| formula | symmetry | functional | result |
|---|---|---|---|
| rhombohedral Pb$_{2}$Zn$_{3}$S$_{3}$Te$_{2}$ | R3m | SG4 | unit cell volume (hexagonal axes, 30 atoms) 820.5 Å³ |
| rhombohedral ScAuO$_{2}$ | R$\bar{3}$m | SCAN+rVV10 | unit-cell volume (hexagonal axes) 164.2 Å³; number of formula units Z 3; volume per atom 13.68 Å³ |
| zinc-blende ZnSe | - | DFT (r2SCAN) | volume of the unit cell 181.8 Å³; number of atoms in the cell 8 |
| rhombohedral ZnAl$_{2}$SnO$_{6}$ | R3 | rigid-ion Morse (force field) | unit cell volume (hexagonal axes, 30 atoms) 290.2 Å³ |
| zinc-blende SiGe | - | DFT-PBEsol | unit cell volume 170.0 Å³; number of formula units Z 4 |
| rhombohedral ScTlSe$_{2}$ | R$\bar{3}$m | DFT-PBEsol | cell volume (hexagonal axes, Z = 3) 300.0 Å³ |
| monoclinic WMoTe$_{4}$ | P2$_{1}$/m | PBE+D3(BJ) | unit cell volume 293.3 Å³; number of formula units Z 2 |
| Pb2WO5 | C2/c | DFT (r2SCAN) | unit cell volume (Z = 4) 468.8 Å³; volume per atom 14.65 Å³ |
| cubic Ga$_{4}$As$_{3}$N | P$\bar{4}$3m | DFT (r2SCAN) | unit-cell volume (8 atoms) 155.2 Å³ |
| monoclinic SrGa$_{2}$BiAs | C2/m | r²SCAN+rVV10 | cell volume 549.4 Å³; number of atoms in the cell 20; volume per atom 27.47 Å³ |
| Ni3V2O8 | Cmce | r²SCANh | unit-cell volume 547.6 Å³; number of atoms in the cell 52 |
| monoclinic Cd$_{8}$S$_{6}$TeSe | Pm | DFT-PBEsol | unit cell volume 418.4 Å³; number of formula units Z 1; volume per atom 26.15 Å³ |
| CsKGe2H6 | Pm | DFT-PBEsol | conventional cell volume 184.1 Å³; number of formula units Z 1; volume per atom 18.41 Å³ |
| beta-germanium nitride | P6$_{3}$/m | DFT (LDA) | cell volume V 166.5 Å³; number of atoms in the cell 14 |
| Pd | Im-3m | BEEF-vdW | conventional cell volume 31.77 Å³; number of atoms in the cell 2 |
| cubic HfTa$_{2}$ | Fd$\bar{3}$m | DFT-PBE | conventional cell volume 482.5 Å³; number of atoms in the cell 24; volume per atom 20.10 Å³ |